Computed values

crystal, space group, theory, result
Mg-Ag compound Mg3Ag, P6_3/mmc, GGA-PBE, unit cell volume (Z = 2) 161.5 Å³
molybdenum hafnium carbide Mo2Hf2C3, R3m, GGA-PBEsol, "unit cell volume (hexagonal axes, Z = 3) 260.8 Å³"
Ba4BiTe2I, I4/mmm, PET-OMAD-S (machine-learned potential), unit cell volume 690.1 Å³; number of atoms in the cell 16
BaSr2MgSi2O8, P-3m1, rigid-ion Morse (force field), unit cell volume 190.3 Å³; number of formula units Z 1